First-principles data

With r²SCAN, we obtain for ordered Mg0.5Hg0.5SiAs2 [#82] a V_zz(Mg) of 1.22 ×10²¹ V/m², an electric field gradient asymmetry η at the magnesium nucleus of 0.00, an absolute value of the nuclear quadrupole coupling constant of magnesium of 5.86 MHz, a Mg NQR frequency ν_NQR (highest line) of 1.76 MHz, a V_zz(As) of -15.7 ×10²¹ V/m² and an electric field gradient asymmetry η at the arsenic nucleus of 0.56.
Calculations on TlNF [#14] with r2SCAN+rVV10 yield a V_zz(F) of 0.88 ×10²¹ V/m² and an electric field gradient asymmetry η at the fluorine nucleus of 0.02.